orthorhombic ScZn₃Zr in Cmcm by r2SCAN meta-GGA → electronic density of states near the Fermi level (within about 0.2 eV) 0.740 states/eV per atom
orthorhombic LaPt₂Y in Amm2, (0 1 0) surface plane, 5.7 Å slab by HSE06 hybrid DFT → electronic density of states near the Fermi level (within about 0.2 eV) 0.640 states/eV per atom
Cu3AsSe3S in R3m, at 2 GPa by revTPSS → electronic density of states near the Fermi level (within about 0.2 eV) 0.352 states/eV per atom
hexagonal NbPtZn in P6̄m2 by vdW-DF3-opt1 → electronic density of states near the Fermi level (within about 0.2 eV) 0.421 states/eV per atom, mean magnitude of the group velocity on the Fermi surface 5.651 10⁵ m/s
orthorhombic CrW in Imma, (0 0 1) surface plane, 17.0 Å slab by r2SCAN+rVV10 → electronic density of states near the Fermi level (within about 0.2 eV) 0.626 states/eV per atom
tetragonal Pt₅Zn in P4/mmm by HSEsol → electronic density of states near the Fermi level (within about 0.2 eV) 0.820 states/eV per atom, elastic modulus C11 400.9 GPa, elastic modulus C12 150.1 GPa, elastic modulus C13 249.2 GPa, elastic modulus C33 299.7 GPa, elastic modulus C44 82.84 GPa
trigonal GeSc₃Te₂ in P3̄m1 by r2SCAN meta-GGA → electronic density of states near the Fermi level (within about 0.2 eV) 0.424 states/eV per atom, unscreened plasma energy averaged over polarisation directions 3.563 eV, bare in-plane plasma frequency ω_p,ab 3.617 eV, ω_p ∥ c 3.451 eV, product of resistivity and electron mean free path, averaged over directions 21.33 10⁻¹⁶ Ω m², ab-plane ρ × λ 20.78 10⁻¹⁶ Ω m²
tetragonal Ni₅Sc₄Zr in P4/mmm, (1 0 1) surface plane, 12.2 Å slab by r2SCAN meta-GGA → electronic density of states near the Fermi level (within about 0.2 eV) 0.739 states/eV per atom
orthorhombic GaSbSc₂ in Cmcm, -3.6% uniaxial deformation along [001], cell otherwise fixed by DFT (PBEsol) → electronic density of states near the Fermi level (within about 0.2 eV) 0.539 states/eV per atom, elastic strain energy 11.26 meV/atom, stress along the uniaxial loading direction (positive for tension) -4.591 GPa
orthorhombic AgW₃ in Cmmm by r2SCAN meta-GGA → electronic density of states near the Fermi level (within about 0.2 eV) 0.599 states/eV per atom, mean magnitude of the group velocity on the Fermi surface 5.337 10⁵ m/s
hexagonal SY₂ in P6₃mc, at the lattice parameters of Sc₂S by optB88-vdW → electronic density of states near the Fermi level (within about 0.2 eV) 0.600 states/eV per atom
trigonal Al₃Rh₂ in P3̄m1, (0001) surface plane, 10.2 Å slab by HSE06 hybrid DFT → electronic density of states near the Fermi level (within about 0.2 eV) 0.427 states/eV per atom
tetragonal In₂NP in P4/nmm, under 2 GPa pressure by LAK → electronic density of states near the Fermi level (within about 0.2 eV) 0.069 states/eV per atom
MnRh2Sb in Fm-3m, on the lattice of MnCo2Sb by HSE06 hybrid DFT → electronic density of states near the Fermi level (within about 0.2 eV) 0.318 states/eV per atom, spin polarisation near the Fermi level -12.63 %, largest on-site spin moment 4.172 Bohr magnetons
cubic CuPt₇ in Fm3̄m by MS2 → electronic density of states near the Fermi level (within about 0.2 eV) 1.190 states/eV per atom
tetragonal Ag₅HfMg₄ in P4/mmm, (1 0 1) surface plane, 12.5 Å slab by HISS → electronic density of states near the Fermi level (within about 0.2 eV) 0.366 states/eV per atom
orthorhombic Ag₃Bi in Pmmn, at the lattice parameters of Ag₃Sb by r2SCAN-L → electronic density of states near the Fermi level (within about 0.2 eV) 0.280 states/eV per atom
cubic HfIr₆Nb in Fm3̄m by MS1 → electronic density of states near the Fermi level (within about 0.2 eV) 0.517 states/eV per atom
orthorhombic CdSSnTe in Pmm2, at the lattice parameters of CdHgSTe by DFT (PBEsol) → electronic density of states near the Fermi level (within about 0.2 eV) 0.167 states/eV per atom, mean magnitude of the group velocity on the Fermi surface 3.816 10⁵ m/s
orthorhombic LaZn₄ in Cmcm, (1 0 0) surface plane, 9.4 Å slab by r2SCAN meta-GGA → electronic density of states near the Fermi level (within about 0.2 eV) 0.629 states/eV per atom
hexagonal AlC₂Hf₄Se in P6̄m2, +1.5% (0001) biaxial strain by r2SCAN meta-GGA → electronic density of states near the Fermi level (within about 0.2 eV) 0.184 states/eV per atom, elastic strain energy 7.541 meV/atom, average in-plane stress (tensile positive) 4.870 GPa
tetragonal NbPd in P4/mmm, (1 0 1) surface plane, 13.8 Å slab by DFT-LDA → electronic density of states near the Fermi level (within about 0.2 eV) 0.934 states/eV per atom
RuCoNiAl3 in P4mm, -1% biaxial strain in the (001) plane by r2SCAN meta-GGA → electronic density of states near the Fermi level (within about 0.2 eV) 0.342 states/eV per atom, unscreened plasma energy averaged over polarisation directions 4.135 eV, bare in-plane plasma frequency ω_p,ab 4.439 eV, product of resistivity and electron mean free path, averaged over directions 15.85 10⁻¹⁶ Ω m², ab-plane ρ × λ 13.05 10⁻¹⁶ Ω m², ρλ along the c-axis 27.72 10⁻¹⁶ Ω m²
tetragonal BiIn₂Ni₅ in I4/mmm by r2SCAN meta-GGA → electronic density of states near the Fermi level (within about 0.2 eV) 0.657 states/eV per atom
tetragonal Al₄Ti₅Zn in P4/mmm by HSE06 hybrid DFT → electronic density of states near the Fermi level (within about 0.2 eV) 0.621 states/eV per atom
Sc4Ru3Pd in Cmmm by rSCAN → electronic density of states near the Fermi level (within about 0.2 eV) 0.484 states/eV per atom
tetragonal NbTi₂Zn in I4/mmm, (1 0 0) surface plane, 3.9 Å slab by TM → electronic density of states near the Fermi level (within about 0.2 eV) 1.279 states/eV per atom
Mg2LaAs2 in P-3m1 by WC → electronic density of states near the Fermi level (within about 0.2 eV) 0.382 states/eV per atom
orthorhombic Fe₆NiPt₅ in Immm, (0 0 1) surface plane, 16.9 Å slab by r2SCAN meta-GGA → electronic density of states near the Fermi level (within about 0.2 eV) 0.692 states/eV per atom, spin polarisation near the Fermi level -59.14 %, largest on-site spin moment 3.396 Bohr magnetons
TlCuF3 in I4/mcm, (100) surface, 11.9 Å film by r2SCAN meta-GGA → electronic density of states near the Fermi level (within about 0.2 eV) 0.256 states/eV per atom
rhombohedral BMg in R3̄m by TPSS → electronic density of states near the Fermi level (within about 0.2 eV) 0.227 states/eV per atom, mean magnitude of the group velocity on the Fermi surface 7.071 10⁵ m/s
trigonal HfS₆SnTa in P3m1 by rev-vdW-DF2 → electronic density of states near the Fermi level (within about 0.2 eV) 0.268 states/eV per atom